DFT results

Within r²SCAN+rVV10 shifted to the HSE06 gap, RbLaSiSe4 in P21/m is found to have a n at 589 nm along the indicatrix axis 30° from the crystallographic c axis of 2.37, a b-axis refractive index at 589 nm of 2.47 and a n (λ = 589 nm, E at 11° to a) of 2.50.
hexagonal BaTiO3 in P63/mmc was studied in r²SCAN shifted to the HSE06 gap, where its refractive index at 589 nm (E ⊥ c) equals 2.30 and its n$_{c}$(589 nm) equals 2.33. Measurements on it find a refractive index of 2.2 (hexagonal, mean index).
Within r²SCAN shifted to the HSE06 gap, BaCaTiO$_{4}$ (barium calcium titanium oxide) in P2$_{1}$/m is found to have a b-axis refractive index at 589 nm of 1.83, a n at 589 nm along the indicatrix axis 16° from the crystallographic c axis of 1.90 and a n (λ = 589 nm, E at 34° to a) of 1.92.
Ba$_{3}$YRhO$_{6}$ (barium yttrium rhodium oxide) in R-3c was studied in r²SCAN shifted to the HSE06 gap, where its refractive index at 589 nm (E ⊥ c) equals 2.12 and its n$_{c}$(589 nm) equals 2.23.
Within r²SCAN shifted to the HSE06 gap, K$_{4}$Mo$_{2}$O$_{6}$S$_{2}$·3H$_{2}$O in C2/c is found to have a n(589 nm, E ⊥ ab) of 1.76, a refractive index n along [100] at λ = 589 nm of 1.86 and a b-axis refractive index at 589 nm of 1.89.
Within r²SCAN+rVV10 shifted to the HSE06 gap, In$_{6}$SnTe$_{10}$ (indium tin telluride) in C2 is found to have a n (λ = 589 nm, E at 40° to a) of 3.70, a b-axis refractive index at 589 nm of 3.71 and a n at 589 nm along the indicatrix axis 40° from the crystallographic c axis of 3.74.
Tl2Mn2Cl7 in C2/m was studied in r²SCAN+U+rVV10 shifted to the HSE06 gap, where its n (λ = 589 nm, E at 39° to a) equals 1.96, its real part of the refractive index at 589 nm with the electric field 6° off the b axis equals 2.05 and its n at 589 nm along the indicatrix axis 21° from the crystallographic c axis equals 2.36.
neodymium tungstate (Nd$_{2}$W$_{3}$O$_{12}$) in C2/c was studied in r²SCAN shifted to the HSE06 gap, where its b-axis refractive index at 589 nm equals 2.00, its n (λ = 589 nm, E at 30° to a) equals 2.04 and its n at 589 nm along the indicatrix axis 10° from the crystallographic c axis equals 2.06.
C$_{7}$H$_{13}$CoN$_{12}$ in P-1 was studied in r²SCAN+rVV10 shifted to the HSE06 gap, where its real part of the refractive index at 589 nm with the electric field 44° off the b axis equals 1.79, its n (λ = 589 nm, E at 40° to a) equals 1.90 and its n at 589 nm along the indicatrix axis 18° from the crystallographic c axis equals 2.08.
Al1 Cs1 P2 S4 Se3 in C2 was studied in r²SCAN+rVV10 shifted to the HSE06 gap, where its n$_{c}$(589 nm) equals 2.28, its b-axis refractive index at 589 nm equals 2.42 and its index of refraction for 589 nm light polarized perpendicular to the bc-plane equals 2.57.
Within r²SCAN+rVV10 shifted to the HSE06 gap, Cl1 H2 Rb1 in Pmmn is found to have a refractive index n along [100] at λ = 589 nm of 1.52, a b-axis refractive index at 589 nm of 1.55 and a n$_{c}$(589 nm) of 1.52.
O8 Pu1 Sr1 Te2 in C2/m was studied in r²SCAN+rVV10 shifted to the HSE06 gap, where its n (λ = 589 nm, E at 52° to a) equals 1.95, its b-axis refractive index at 589 nm equals 2.08 and its n at 589 nm along the indicatrix axis 32° from the crystallographic c axis equals 2.15.
Within r²SCAN shifted to the HSE06 gap, Na3CrV2Se6 in C2/m is found to have a n (λ = 589 nm, E at 13° to a) of 2.57, a n at 589 nm along the indicatrix axis 31° from the crystallographic c axis of 2.65 and a b-axis refractive index at 589 nm of 2.75.
stannite-type copper cobalt tin sulfide was studied in r²SCAN shifted to the HSE06 gap, where its refractive index at 589 nm (E ⊥ c) equals 3.71 and its n$_{c}$(589 nm) equals 4.39.
C$_{2}$H$_{2}$CdIN$_{3}$S in Pbcn was studied in r²SCAN+rVV10 shifted to the HSE06 gap, where its refractive index n along [100] at λ = 589 nm equals 1.97, its b-axis refractive index at 589 nm equals 2.13 and its n$_{c}$(589 nm) equals 1.97.
C11H8Cl2N2OS in P-1 was studied in r²SCAN+rVV10 shifted to the HSE06 gap, where its n at 589 nm along the indicatrix axis 35° from the crystallographic c axis equals 1.70, its refractive index n for 589 nm light polarised nearly normal to the b–c plane equals 1.84 and its real part of the refractive index at 589 nm with the electric field 39° off the b axis equals 2.05.